[r2SCAN] U2SeS (space group R-3m, rhombohedral): energy above hull = 4 meV/atom, cohesive energy = 5.70 eV/atom, states at Fermi level = 0.57 per eV per atom, unenhanced Sommerfeld coefficient = 5.36 mJ/(mol K²), density = 10.29 g/cm³, formation energy with spin-orbit coupling = -1.570 eV/atom
[r2SCAN] Ba2Cu4InGe3 (space group P-4m2, tetragonal): energy above hull = 96 meV/atom, cohesive energy = 3.66 eV/atom, states at Fermi level = 0.48 per eV per atom, unenhanced Sommerfeld coefficient = 11.3 mJ/(mol K²), density = 6.90 g/cm³
[PET-OMAD-S (machine-learned potential)] TiWN2 (space group Pmm2): lowest optical phonon at the zone centre (negative if imaginary) = 242.9 cm⁻¹, mean linear thermal expansion coefficient at 300 K = 5.311 10⁻⁶/K, mean Grüneisen parameter at 300 K = 1.598, heat capacity at constant pressure at 300 K = 72.96 J/(mol K), entropy at 298.15 K = 60.12 J/(mol K)
[r2SCAN] In3ZrS6 (space group P21/m, monoclinic): energy above hull = 105 meV/atom, cohesive energy = 4.02 eV/atom, states at Fermi level = 0.09 per eV per atom, unenhanced Sommerfeld coefficient = 2.2 mJ/(mol K²), density = 4.42 g/cm³
[PBEsol+DMFT] (110)-oriented LaNiAu2 surface (space group Cmcm, orthorhombic), slab thickness = 11.5 Å: electronic heat capacity coefficient γ = 10.344 mJ/(mol K²)
[r2SCAN+U] Ce3VO6 (space group R-3): energy above hull = 71 meV/atom, states at Fermi level = 0.70 per eV per atom, unenhanced Sommerfeld coefficient = 16.5 mJ/(mol K²), density = 6.24 g/cm³
[PBEsol+DMFT] Co2Ag2Cu3 (space group R3m, rhombohedral): electronic heat capacity coefficient γ = 94.29 mJ/(mol K²)
[r2SCAN] Cu2GeSiAs4 (space group I-4): energy above hull = 40 meV/atom, cohesive energy = 3.51 eV/atom, states at Fermi level = 0.52 per eV per atom, unenhanced Sommerfeld coefficient = 9.76 mJ/(mol K²), density = 5.26 g/cm³
[r2SCAN] LaBe3P3 (space group Pnma, orthorhombic): energy above hull = 0.0 meV/atom, cohesive energy = 4.43 eV/atom, states at Fermi level = 0.017 per eV per atom, unenhanced Sommerfeld coefficient = 0.28 mJ/(mol K²), density = 3.75 g/cm³
[r2SCAN] Ag4CuF7 (space group C2/m, monoclinic): energy above hull = 37 meV/atom, cohesive energy = 3.15 eV/atom, states at Fermi level = 0.33 per eV per atom, unenhanced Sommerfeld coefficient = 9.2 mJ/(mol K²), density = 6.50 g/cm³
[r2SCAN+rVV10] Ba2GeS4 (space group Pnma): vibrational entropy (50 K) = 42.7 J/(mol K), vibrational entropy (100 K) = 104.3 J/(mol K), vibrational entropy (200 K) = 196.0 J/(mol K), vibrational entropy (298 K) = 257.6 J/(mol K), vibrational entropy (600 K) = 374.5 J/(mol K), vibrational entropy (1000 K) = 462.7 J/(mol K)
[r2SCAN] VCrCoSi (space group F-43m, cubic): energy above hull = 88 meV/atom, cohesive energy = 4.71 eV/atom, states at Fermi level = 0.03 per eV per atom, unenhanced Sommerfeld coefficient = 0.24 mJ/(mol K²), density = 7.02 g/cm³
[PBEsol+DMFT] V3Al (space group P4/mmm, tetragonal): electronic heat capacity coefficient γ = 8.388 mJ/(mol K²)
[harmonic phonons in HSE06 (as a correction to r2SCAN's)] pseudobrookite-type Sc2TiO5, element: O: ratio of the lowest phonon gap's upper edge to its lower (1 if there is no gap) by HSE06 = 1, zero-point energy by HSE06 = 72.2 meV per atom, vibrational entropy at 298 K by HSE06 = 129.6 J/(mol K), harmonic heat capacity at 298 K by HSE06 = 148.0 J/(mol K), mean frequency of O's phonons by HSE06 = 439 cm⁻¹, mean force constant of O by HSE06 = 215 N/m
[r2SCAN+rVV10] LaRhTe (space group F-43m, cubic): isochoric heat capacity (50 K) = 37.8 J/(mol K), isochoric heat capacity (100 K) = 61.2 J/(mol K), isochoric heat capacity (200 K) = 70.8 J/(mol K), isochoric heat capacity (298 K) = 72.9 J/(mol K), isochoric heat capacity (600 K) = 74.4 J/(mol K), isochoric heat capacity (1000 K) = 74.7 J/(mol K)
[r2SCAN] cubic perovskite BaRuO3: isochoric heat capacity (50 K) = 17.5 J/(mol K), isochoric heat capacity (100 K) = 50.5 J/(mol K), isochoric heat capacity (200 K) = 89.0 J/(mol K), isochoric heat capacity (298 K) = 105.0 J/(mol K), isochoric heat capacity (600 K) = 119.0 J/(mol K), isochoric heat capacity (1000 K) = 122.5 J/(mol K)
[r2SCAN] SrRh2Si (space group P63/mmc, hexagonal): energy above hull = 10 meV/atom, cohesive energy = 5.11 eV/atom, states at Fermi level = 0.44 per eV per atom, unenhanced Sommerfeld coefficient = 4.16 mJ/(mol K²), density = 7.51 g/cm³
[r2SCAN] SrAu2Al2 (space group P4/nmm, tetragonal): energy above hull = 8 meV/atom, cohesive energy = 3.86 eV/atom, states at Fermi level = 0.45 per eV per atom, unenhanced Sommerfeld coefficient = 5.25 mJ/(mol K²), density = 8.38 g/cm³, formation energy with spin-orbit coupling = -0.720 eV/atom
[r2SCAN+rVV10] BaPdAgSb2 (space group P4/nmm, tetragonal): energy above hull = 0.0 meV/atom, cohesive energy = 3.85 eV/atom, states at Fermi level = 0.32 per eV per atom, unenhanced Sommerfeld coefficient = 3.80 mJ/(mol K²), density = 7.82 g/cm³, formation energy with spin-orbit coupling = -0.762 eV/atom
[r2SCAN+U] LiCoPO4 (space group C2/c): isochoric heat capacity (50 K) = 11.2 J/(mol K), isochoric heat capacity (100 K) = 42.7 J/(mol K), isochoric heat capacity (200 K) = 90.3 J/(mol K), isochoric heat capacity (298 K) = 117.6 J/(mol K), isochoric heat capacity (600 K) = 153.3 J/(mol K), isochoric heat capacity (1000 K) = 165.9 J/(mol K)
[r2SCAN] Y2Co12As7 (space group P-6, hexagonal): energy above hull = 62 meV/atom, cohesive energy = 4.43 eV/atom, states at Fermi level = 0.41 per eV per atom, unenhanced Sommerfeld coefficient = 20.4 mJ/(mol K²), density = 8.37 g/cm³
[r2SCAN] Mg2Ag6Zn (space group P42/mnm): energy above hull = 5 meV/atom, cohesive energy = 2.57 eV/atom, states at Fermi level = 0.23 per eV per atom, unenhanced Sommerfeld coefficient = 4.95 mJ/(mol K²), density = 8.24 g/cm³
[PBEsol+DMFT] LaCoNiAs2 (space group I-4m2, tetragonal), under uniaxial strain of -1% in the [001] direction: electronic heat capacity coefficient γ = 16.300 mJ/(mol K²)
[r2SCAN] YMn2Si (space group R3m): energy above hull = 102 meV/atom, cohesive energy = 4.21 eV/atom, states at Fermi level = 0.44 per eV per atom, unenhanced Sommerfeld coefficient = 4.20 mJ/(mol K²), density = 5.10 g/cm³
[PBEsol] A15 Mo3Al (space group Pm-3n): mean linear thermal expansion coefficient at 300 K = 5.864 10⁻⁶/K, mean Grüneisen parameter at 300 K = 1.681, heat capacity at constant pressure at 300 K = 91.20 J/(mol K), entropy at 298.15 K = 100.52 J/(mol K) [measured: linear thermal expansion coefficient 8 10⁻⁶/K (approximate)]
[a learned potential, harmonic, at constant volume, without any electrons' part, on a structure that the potential relaxed and DFT didn't] Sr7Mg5Cd12As16 (space group P-3m1), element: Mg: harmonic heat capacity at 298 K by a learned potential = 956 J/(mol K)
[r2SCAN+rVV10] WMoSe4 (space group P-6m2): isochoric heat capacity (50 K) = 30.6 J/(mol K), isochoric heat capacity (100 K) = 81.0 J/(mol K), isochoric heat capacity (200 K) = 124.8 J/(mol K), isochoric heat capacity (298 K) = 137.4 J/(mol K), isochoric heat capacity (600 K) = 146.4 J/(mol K), isochoric heat capacity (1000 K) = 148.8 J/(mol K)
[r2SCAN] La2VPt3Si4 (space group P-4m2, tetragonal): energy above hull = 16 meV/atom, cohesive energy = 5.90 eV/atom, states at Fermi level = 0.22 per eV per atom, unenhanced Sommerfeld coefficient = 5.2 mJ/(mol K²), density = 9.25 g/cm³, formation energy with spin-orbit coupling = -1.075 eV/atom
[r2SCAN] Zr6AuIn (space group Pm-3, cubic): energy above hull = 1 meV/atom, cohesive energy = 5.33 eV/atom, states at Fermi level = 0.89 per eV per atom, unenhanced Sommerfeld coefficient = 16.80 mJ/(mol K²), density = 8.28 g/cm³, formation energy with spin-orbit coupling = -0.352 eV/atom
[a learned potential, harmonic, on a structure that the potential relaxed and DFT didn't] ScV6Ge6 (space group P6/mmm, hexagonal): ratio of the lowest phonon gap's upper edge to its lower (1 if there is no gap) by a learned potential = 1, zero-point energy by a learned potential = 40.1 meV per atom, vibrational entropy at 298 K by a learned potential = 351 J/(mol K)
[r2SCAN+rVV10] B60N40 glass (2.518 g/cm3) (remark: a learned potential made the glass): vibrational entropy at 300 K = 0.802 k_B per atom, zero-point energy = 142 meV/atom
[r2SCAN, harmonic] MnZr2Se4 (space group C2/m, monoclinic): ratio of the lowest phonon gap's upper edge to its lower (1 if there is no gap) by r2SCAN = 1, zero-point energy by r2SCAN = 27.7 meV per atom, vibrational entropy at 298 K by r2SCAN = 249.9 J/(mol K)